Simulation summary

Q: What does HSE06 give for cesium tetrafluoroarsenite (C2, #5)?
A: The volume of the conventional unit cell (Z = 2) is 269.7 Å³.

Task: estimate the AM05 result for CaBiSbO6 (P312).
Answer: unit cell volume 128.3 Å³, number of formula units Z 1 and volume per atom 14.26 Å³

Q: What does r²SCAN give for TiAu4Al (C2/m, #12)?
A: The conventional cell volume is 199.4 Å³ and the number of formula units Z is 2.

Task: estimate the r²SCAN+rVV10 result for CaAs2P (P-1, #2).
Answer: volume of the unit cell (Z = 2) 176.0 Å³